DFT results

We ran r2SCAN+rVV10 on a Nb (110) coating on polar orthorhombic hafnia-type HfO2 (100) (remark: this method failed a lab check: a work of adhesion's change between two substrates) and found that its work of separation (WoS) is 2.34 J m⁻², its work of adhesion (lesser of the work of separation and twice the metal surface energy) is 2.34 J m⁻² and its wetting angle is 93.3 °. We ran r2SCAN+rVV10 on P63/mmc Tb(0001) on P6222 NbSi2(0001) and found that its work of interfacial separation is 3.33 J m⁻², its shortest distance across the interface is 2.68 Å and its work function difference (Tb minus NbSi2) is -0.726 eV. When InSbS3 (001) on top of Mg3P2O8 (011) is calculated with r2SCAN+rVV10, the work of interfacial separation is 0.293 J m⁻², the shortest distance across the interface is 2.27 Å and the interface dipole is -0.323 eV. When Tl2O (0001) on top of BaAl2O4 (0001), fit 2 is calculated with r2SCAN+rVV10, the work of interfacial separation is 0.445 J m⁻², the shortest distance across the interface is 2.92 Å and the interface dipole is -0.334 eV.